r2SCAN+rVV10 predicts that Ru2I5Cl (Amm2, no. 38) has an average QTAIM charge of Ru of 0.56 e, an average QTAIM charge of I of -0.13 e and an average QTAIM charge of Cl of -0.45 e.

DFT (r2SCAN) gives ZnZr2Se4 (Fd-3m) an average QTAIM charge of Zn of 0.82 e, an average QTAIM charge of Zr of 1.86 e and an average QTAIM charge of Se of -1.13 e.

DFT (r2SCAN) gives AlTeS2 (R-3m, no. 166) an average QTAIM charge of Al of 2.36 e, an average QTAIM charge of Te of 0.36 e and an average QTAIM charge of S of -1.36 e.